compound & space group & method & remark & result \\
\hline
Na11AgAl4F24 & R3 & r²SCAN & - & volume of the conventional unit cell (hexagonal axes, 120 atoms) 1430 Å³ \\
Hf3Ti2W & Cmmm & GGA-PBEsol & - & volume of the conventional unit cell (Z = 2) 225.7 Å³ \\
Ba2N2H & C2/c & AM05 & - & volume of the conventional unit cell 406.8 Å³; number of atoms in the cell 20 \\
anatase-type TaNO & - & r²SCAN-L & - & volume of the conventional unit cell (Z = 4) 158.3 Å³ \\
Ba3Se & R-3m & GGA-PBEsol & - & volume of the conventional unit cell (hexagonal axes) 599.3 Å³; number of formula units Z 3 \\
Au2PbS3 & Cc & PET-OMat-S (machine-learned potential) & - & volume of the conventional unit cell (24 atoms) 845.6 Å³ \\
InAsO3 & R3m & GGA-PBEsol & - & volume of the conventional unit cell (hexagonal axes) 234.1 Å³; number of atoms in the cell 15 \\
CsGaSe2 & C2/c & r²SCAN & - & volume of the conventional unit cell 559.9 Å³; number of formula units Z 4; volume per atom 35.00 Å³ \\
Cu3Ga2AlO6 & C2/m & GGA-PBE & - & volume of the conventional unit cell (24 atoms) 264.9 Å³; volume per atom 11.04 Å³ \\
Sr2InSbO6 & P21/c & r²SCAN & - & volume of the conventional unit cell (20 atoms) 267.8 Å³ \\
IrRh & Pmm2 & r²SCAN & - & volume of the conventional unit cell 84.09 Å³; number of atoms in the cell 6 \\
In2AlN3 & R3 & PET-OMat-S+D3(BJ) (machine-learned potential) & - & volume of the conventional unit cell (hexagonal axes, 36 atoms) 495.9 Å³ \\
MgMn2Au3 & P4/mmm & r²SCAN+rVV10 & not the ground state & volume of the conventional unit cell (Z = 1) 99.70 Å³ \\
InTe & R-3m & rev-vdW-DF2 & - & volume of the conventional unit cell (hexagonal axes) 436.6 Å³; number of atoms in the cell 12 \\
Au8Ag3 & C2/m & r²SCAN & - & volume of the conventional unit cell 383.8 Å³; number of atoms in the cell 22 \\
ScPt2Ga & I4/mmm & vdW-DF-cx & - & volume of the conventional unit cell (8 atoms) 126.2 Å³; volume per atom 15.78 Å³ \\
AsSbSe3 & Pnma & LDA & - & volume of the conventional unit cell 492.1 Å³; number of atoms in the cell 20 \\
Na2H8AsPO10 & Pm & LAK & - & volume of the conventional unit cell (Z = 1) 214.1 Å³ \\
Mo4Ru & I4/m & GGA-PBEsol & - & volume of the conventional unit cell (10 atoms) 149.9 Å³ \\
CsIF2 & P63/mmc & WC & - & volume of the conventional unit cell (8 atoms) 264.3 Å³; volume per atom 33.03 Å³ \\
Pd6As2Se11 & P1 & r²SCAN & - & volume of the conventional unit cell (19 atoms) 491.3 Å³; volume per atom 25.86 Å³ \\
CdAlInO4 & Imma & HSE & - & volume of the conventional unit cell 337.6 Å³; number of formula units Z 4 \\
Rh2TiSn & I4/mmm & HSE06+D3 & - & volume of the conventional unit cell (Z = 2) 117.5 Å³; volume per atom 14.69 Å³ \\
Ca5Mg4Al & P4/mmm & PET-OMAD-S (machine-learned potential) & - & volume of the conventional unit cell (Z = 1) 288.8 Å³ \\
CoPb2 & I4/mcm & PET-OMat-S (machine-learned potential) & - & volume of the conventional unit cell 261.5 Å³; number of atoms in the cell 12 \\
cubic cobalt diselenide & Pa-3 & BEEF-vdW & - & volume of the conventional unit cell (Z = 4) 207.8 Å³; volume per atom 17.32 Å³ \\
AsS2 & C2/m & rev-vdW-DF2 & - & volume of the conventional unit cell 508.5 Å³; number of formula units Z 8 \\
VSiGe & P3212 & r²SCAN & - & volume of the conventional unit cell 120.9 Å³; number of formula units Z 3; volume per atom 13.44 Å³ \\
K2I3BrF2 & I4mm & HISS & - & volume of the conventional unit cell (16 atoms) 518.8 Å³ \\
K2PbMgCl6 & P21/c & r²SCAN+rVV10 & - & volume of the conventional unit cell 542.4 Å³; number of atoms in the cell 20 \\
GaAlAsSb & Pmm2 & LDA & - & volume of the conventional unit cell 100.5 Å³; number of atoms in the cell 4 \\
Hf2ZrTiO8 & P-4m2 & GGA-PBE & - & volume of the conventional unit cell 132.8 Å³; number of formula units Z 1 \\